Simulation summary

Formula & Space group & Case & Functional & Remark & Result \\
\hline
SnGeSi2 & No. 122 & - & r²SCAN & - & mass density 4.26 g cm⁻³; energy relative to the most stable decomposition products 99 meV/atom; cohesive energy 4.02 eV/atom \\
PdIrCo2 & No. 123 & - & r²SCAN & - & N(E_F) 0.74 per eV per atom \\
Ti3AlC2 & P63/mmc & - & r²SCAN & - & net magnetization 0.00 Bohr magnetons per atom \\
C15H13N3 & No. 4 & - & r²SCAN+rVV10 & - & volume 9.4 Å3/atom \\
BiSbSe3 & No. 62 & - & r²SCAN+rVV10 & - & pressure coefficient of the highest-frequency mode -3.8 cm-1/GPa; mode gamma of the highest-energy phonon -0.51; minimum mode Grüneisen parameter γ_min (ω ≥ 50 cm-1) -0.8; bulk modulus (K) 27 GPa \\
Al0.9375Ga0.0625As/Si0.03125Ge0.96875 on Ge(110) & - & - & HSE06 with spin–orbit coupling & - & valence band offset ΔE_v (positive if lower in the second layer) -1.19 eV; theoretical E_g(first layer) 1.96 eV; theoretical E_g(second layer) 0.724 eV \\
InAu2La & No. 59 & - & r²SCAN & - & shortest Au–In distance 2.97 Å; shortest La–Au distance 3.14 Å \\
TlSrSCl & No. 160 & neutral vacant Cl site (Va_Cl), 28-site supercell & r²SCAN+rVV10 & - & mean outward NN displacement Δr around the defect 0.008 Å; maximum atomic displacement in the host lattice 0.066 Å \\
non-crystalline O66.67Sn33.33 & - & W-for-Sn substitution (W_Sn), ⟨…⟩ over sites & r²SCAN & the same calculation in HSE06 failed its lab check; a learned potential made the glass; only 1 of 6 sites gave a value & (2+/0) defect level above the top of the valence band 1.95 eV \\
trigonal Si3N4(10-10) covered by cubic ScF3(110) & - & - & r²SCAN+rVV10 & - & interfacial work of separation 2.68 J/m^2; shortest distance across the interface 1.65 Å; dipole potential step across the interface 0.591 eV \\
monoclinic zinc orthoborate & - & - & r²SCAN & - & Pugh's ductility index (B/G) 3.13; P-wave velocity V_P 5.73 km/s; transverse elastic wave velocity v_t 2.71 km/s; Debye sound velocity v_D 3.05 km/s; Debye temperature θ_D 407 K; lower limit of lattice thermal conductivity 1.2 W m⁻¹ K⁻¹ \\
SrAs2O4 & No. 5 & (60-1) face, outermost layer As (out of SrAsO), subsurface O, AsO, O, SrAsO, O, AsO, O, SrO (out of SrAsO) and SrAsO & r²SCAN+rVV10 & - & surface energy γ 0.26 J/m^2 \\
rock-salt strontium telluride & No. 225 & - & r²SCAN+rVV10 & - & average electron effective mass 0.36 m_0 \\
Mg2STe & No. 156 & under uniaxial strain of -3% in the [0001] direction & HSE06 & - & softest optical mode frequency at q = 0 (negative if unstable) 32.28 cm⁻¹ \\
GaZnCa & No. 62 & - & r²SCAN & - & ρλ product along the least favorable axis 22.0 ×10⁻¹⁶ Ω m² \\
SnGe12Si & No. 160 & at 8 GPa & HSE06 & - & theoretical band gap E_g 0.42 eV \\